Simulation summary

At the r2SCAN+rVV10 level, monoclinic F<sub>2</sub>NRu (C2/m, #12) shows a net magnetic moment of 0.00 μB per formula unit.
At the r2SCAN level, monoclinic Cr<sub>2</sub>Na<sub>3</sub>PdS<sub>6</sub> (C2/m, #12) shows a net magnetic moment of 0.00 μB per formula unit.
According to r2SCAN+rVV10, orthorhombic O<sub>3</sub>Ru (Immm, #71) has a net magnetic moment of 0.37 μB per formula unit.
At the r2SCAN level, tetragonal GaMn<sub>6</sub>Pt (P4/mmm, #123) shows a net magnetic moment of 0.63 μB per formula unit.